Formula & Space group & System & Theory & Remark & Result \\
\hline
intermetallic NbW$_{5}$Mo & Fmm2, No. 42 & ε$_{biax}$ = +2.25% in the (001) plane & r2SCAN & doubtful & strain energy 23.61 meV/atom \\
Ho2V2O7 & Fd-3m & - & r2SCAN+U+rVV10 & - & bulk modulus K 222 GPa \\